Within r²SCAN+rVV10, C₄H₆FN₃Zn (I4̄2d) is found to have an elastic constant (C11) of 83.1 GPa, an elastic constant (C12) of 15.4 GPa, an elastic constant (C13) of 28.0 GPa, an elastic constant (C33) of 50.2 GPa, an elastic constant (C44) of 11.4 GPa and an elastic constant (C66) of 2.3 GPa.

LiLaTiO4 (P4/nmm) was studied in DFT-HSE06, where its lattice constant a equals 3.734 Å, its lattice constant c equals 12.23 Å, its density equals 5.019 g/cm³ and its mean distance to the nearest neighbour equals 2.023 Å. Experimentally, it has a = 3.772, c = 12.083 Å (Ruddlesden-Popper type).

Zn₂Re₂O₉ (C2/m) was studied in DFT-r2SCAN, where its net magnetic moment equals 0.00 μB per atom.

Cu₄Au₂Al (Cmmm) was studied in DFT-r2SCAN, where its colour CIELAB (L*) equals 86, its colour CIELAB (a*) equals 3, its colour CIELAB (b*) equals 6 and its colour CIELAB (C*) equals 7.

Within r²SCAN+rVV10 with HSE06 band edges, Teᵢ in Sc₂TeSe₂ (Immm) (growth conditions giving the lowest defect formation energy) is found to have a formation energy with Fermi level in mid gap of 0.95 eV.

Within DFT-r2SCAN, TiW₃N₄ (Pm3̄m) is found to have a density of 13.64 g/cm³, a cohesive energy of 6.28 eV/atom and a states at Fermi level of 0.58 per eV per atom.

Electrons in Ca₂Bi₂Se₅ (P3̄m1) was studied in HSE06 + SOC, where its highest power factor over relaxation time (with a coefficient of at least 100 microvolt per K, 600 K) equals 5.7 ×10¹⁰ W/(m K² s).

Within DFT-r2SCAN, SrPtSn₂Si (I4mm) is found to have a bulk modulus of 79 GPa.

Within DFT-r2SCAN, Na₂S₂O₆ (P3̄1m) is found to have a distance to the next valence band of 0.32 eV.

CsV3F9 (P6/mmm) was studied in r²SCAN+U, where its daylight through a 10 nm film equals 99 %, its width of hyperbolic range equals 0.44 eV and its mean interband ε2 from 800 to 2500 nm equals 0.37.

Within DFT-HSE06, BaCrO₄ (I4₁/a) (under 2.5 GPa pressure) is found to have a calculated band gap of 4.13 eV. When BaCrO4 (Pnma) at ambient pressure is measured, the band gap is 2.6 eV.

Within r²SCAN+rVV10, AlInN₂(010) [wurtzite (10-10)] with a NbAu₂(101̄0) overlayer is found to have a shortest distance across of 1.96 Å and an interface dipole of 0.18 eV.